DFT results

- Cs$_{4}$RhO$_{5}$ [No. 79]: r2SCAN rigidity modulus 12.7 GPa, Young's modulus 32.8 GPa, negative ratio of transverse to axial strain 0.30, ρ$_{calc}$ 5.17 g cm⁻³, bulk modulus (K) 26.8 GPa, A^U 0.78
- Al$_{x}$Ga$_{1-x}$Sb (x = 0.1875)/InAs heterojunction, pseudomorphic on Al$_{0.1875}$Ga$_{0.8125}$Sb(001): HSE06+SOC CBO (InAs relative to Al$_{0.1875}$Ga$_{0.8125}$Sb) -1.016 eV, VBO (Al$_{0.1875}$Ga$_{0.8125}$Sb relative to InAs) 0.469 eV, calculated band gap of Al$_{0.1875}$Ga$_{0.8125}$Sb 0.791 eV, calculated band gap of InAs 0.244 eV
- Sc$_{2}$ZrPdO [No. 123]: r2SCAN average volume per atom 16.5 Å³ per atom
- BaZn2Ga2 [P4/nmm]: r2SCAN wavelength of the reflectance dip 630 nm, reflectivity at the bottom of the spectral dip 50 %